| formula | space group | theory | remark | result |
|---|---|---|---|---|
| rhombohedral PrZnPO | - | r2SCAN | 4f moments left out | total spin moment 0.00 μB per formula unit |
| LaYO2(O2) | Cm, monoclinic | r2SCAN+rVV10 | - | magnetic moment 0.00 μB per formula unit |
| SrSn2 | Fd-3m, cubic | PBE | - | magnetic moment 0.00 μB per formula unit |
| Zn2P2Se6 | R-3, rhombohedral | HSE06+D3 | - | total magnetic moment per formula unit 0.00 μB |
| Zr3Mn4Ge4 | Immm, orthorhombic | r2SCAN | - | total magnetic moment 0.00 μB/formula unit |
| Fe2Co3NiAl2 | Pn-3m, cubic | r2SCAN | - | net moment 10.9 μB per formula unit |
| Fe2Co5Ni | P4/mmm, tetragonal | PBEsol | another spin order may be lower | magnetic moment 13.36 μB per formula unit |
| Fe8Co2AlSn | I4/mmm | LDA | another spin order may be lower | net moment per formula unit 20.07 μB |
| Nb2S3 | P21/m, monoclinic | r2SCAN | the magnetic order is undecided | total magnetic moment 0.1 μB per formula unit |
| Y4B3 | Cmcm, orthorhombic | r2SCAN | the magnetic order is undecided | total spin moment 0.00 μB/formula unit |
| LiNi | P-6m2, hexagonal | PBEsol | - | net magnetic moment 0.00 μB/formula unit |
| Ir4Co | R-3m | AM05 | - | net magnetic moment 1.69 μB per formula unit |